Computed values

According to r2SCAN + spin-orbit coupling, SnCoY [#62] has a cobalt orbital moment m_orb for S ∥ a of 0.078 Bohr magnetons and a local orbital moment on Co for spin quantisation along the c axis of 0.079 Bohr magnetons.
According to r2SCAN meta-GGA, RuFe8Mo3 [#156] has a mean Bader effective charge Q_B of Mo of 0.40 e, a mean Bader effective charge Q_B of Fe of -0.09 e and a mean Bader effective charge Q_B of Ru of -0.52 e.
At the r2SCAN + spin-orbit coupling level, Sn2Zr3S8 [#12] (remark: The undoped crystal's own electrons and holes change the coefficient by 10 μV/K or more up to 10¹⁸ per cm³ at 600 K and up to 10¹⁹ at 900 K, and the second set's often at heavier doping and lower temperature too. Those values hang on the gap, and on giving electrons and holes the same relaxation time. r2SCAN usually makes a gap too narrow. HSE06 gives these bands a gap of 1.03 eV) shows a S (undoped, 600 K) of 78 μV/K and a S (undoped, 900 K) of 90 μV/K.
According to r2SCAN+rVV10, C24H24Cu2N6O12 [#2] has a ΔE to next VB (same spin) of 0.22 eV.